{"formula": "NpNTe", "sg": "P4/nmm", "xc": "r²SCAN+rVV10", "Fermi-level density of states g(EF) in the presence of SOC [per eV per atom]": 0.65}
{"formula": "Y2CN2O2", "sg": "P-3m1", "xc": "WC", "E_form [eV per atom]": -2.27}
{"formula": "MoSBr", "sg": "F-43m", "case": "hole carriers", "xc": "r²SCAN with spin–orbit coupling", "remark": "The undoped crystal's own electrons and holes change the coefficient by 10 μV/K or more up to 10¹⁸ per cm³ at 600 K and up to 10²⁰ at 900 K, and the second set's often at heavier doping and lower temperature too. Those values, of which some even have their sign reversed, hang on the gap, and on giving electrons and holes the same relaxation time. r2SCAN usually makes a gap too narrow. HSE06 gives these bands a gap of 1.72 eV; The holes are so heavy that they may hop rather than move in bands, which the calculation assumes", "S at carrier concentration 1e+18 cm⁻³ and T = 600 K [μV K⁻¹]": 752, "S at carrier concentration 1e+19 cm⁻³ and T = 600 K [μV K⁻¹]": 609, "S at carrier concentration 1e+20 cm⁻³ and T = 600 K [μV K⁻¹]": 411, "S at carrier concentration 1e+21 cm⁻³ and T = 600 K [μV K⁻¹]": 212}
{"formula": "Na2SnCl6", "sg": "Fm-3m", "xc": "HSE06@PBE", "theoretical energy band gap [eV]": 3.67}